Computed values

DFT-PBEsol run on YGa3N4 (space group Amm2, orthorhombic) finished: volume of the conventional unit cell (16 atoms) = 207.1 Å³
HSE12 run on TiAgCu4 (space group F-43m) finished: volume of the conventional unit cell (24 atoms) = 323.1 Å³, volume per atom = 13.46 Å³
SevenNet-l3i5+D3(BJ) (machine-learned potential) run on zirconium silicon telluride (ZrSiTe) (space group P4/nmm, tetragonal) (remark: doubtful: it relaxed to a cell whose proportions differ from the given one's by over 8%) finished: volume of the conventional unit cell (Z = 2) = 121.7 Å³
DFT-HSE06 run on Ir2BeO4 (space group Pnma, orthorhombic) finished: volume of the conventional unit cell (Z = 4) = 276.1 Å³
rVV10 run on 2H-tantalum diselenide (space group P63/mmc, hexagonal) finished: volume of the conventional unit cell = 138.4 Å³, number of atoms in the cell = 6
DFT-PBEsol run on AlFe2B2 MAB phase finished: volume of the conventional unit cell (10 atoms) = 88.98 Å³
rigid-ion Morse (force field) run on magnesium orthostannate (Mg2SnO4) (space group P-3m1, trigonal) finished: volume of the conventional unit cell (14 atoms) = 173.8 Å³
DFT-PBEsol run on Ta7Hf2C6 (space group P1, triclinic) finished: volume of the conventional unit cell = 193.3 Å³, number of atoms in the cell = 15
DFT-r2SCAN run on Zn4AgPt3 (space group I4/mmm, tetragonal) finished: volume of the conventional unit cell = 230.4 Å³, number of formula units Z = 2
DFT-PBE run on orthorhombic sodium perchlorate (space group Cmcm, orthorhombic) finished: volume of the conventional unit cell (24 atoms) = 347.5 Å³
r²SCAN+rVV10 run on B2 CoTi finished: volume of the conventional unit cell (Z = 1) = 26.50 Å³
DFT-r2SCAN run on SnAgMgLi (space group F-43m, cubic) finished: volume of the conventional unit cell = 298.7 Å³, number of atoms in the cell = 16
DFT-r2SCAN run on Pt2Ta (space group Cmcm, orthorhombic) finished: volume of the conventional unit cell (12 atoms) = 193.4 Å³, volume per atom = 16.11 Å³
DFT-r2SCAN run on GaTi3B2 (space group R3m, rhombohedral) finished: volume of the conventional unit cell (hexagonal axes) = 231.5 Å³, number of atoms in the cell = 18
DFT-r2SCAN run on Nb3Zr2Ge4 (space group P21/c, monoclinic) finished: volume of the conventional unit cell (Z = 2) = 316.1 Å³
MACE-MPA-0 (machine-learned potential) run on Sn2V (space group I4/mcm, tetragonal) finished: volume of the conventional unit cell (Z = 4) = 243.0 Å³
DFT-r2SCAN run on Ba5Sr2MgZn2 (space group P4/mbm) finished: volume of the conventional unit cell = 947.2 Å³, number of atoms in the cell = 20, volume per atom = 47.36 Å³
DFT-PBEsol run on CsCl-type ruthenium aluminide finished: volume of the conventional unit cell (Z = 1) = 26.38 Å³, volume per atom = 13.19 Å³
DFT-r2SCAN run on ScMgSn2 (space group I4/mmm) finished: volume of the conventional unit cell = 180.8 Å³, number of formula units Z = 2, volume per atom = 22.60 Å³
PET-OMat-S+D3(BJ) (machine-learned potential) run on Au4Ca4AsP3 (space group Imm2, orthorhombic) finished: volume of the conventional unit cell = 492.7 Å³, number of atoms in the cell = 24
DFT-r2SCAN run on RuSnRhO6 (space group P42nm, tetragonal) finished: volume of the conventional unit cell (Z = 2) = 198.5 Å³
DFT-r2SCAN run on In2CuPd (space group P4/mmm, tetragonal) finished: volume of the conventional unit cell = 68.34 Å³, number of formula units Z = 1, volume per atom = 17.08 Å³
DFT-r2SCAN run on Rb9Cu9W2S13 (space group P21) finished: volume of the conventional unit cell = 2018 Å³, number of formula units Z = 2
DFT-r2SCAN run on yttrium tantalate (YTaO4) (space group P-4m2, tetragonal) finished: volume of the conventional unit cell = 68.56 Å³, number of atoms in the cell = 6, volume per atom = 11.43 Å³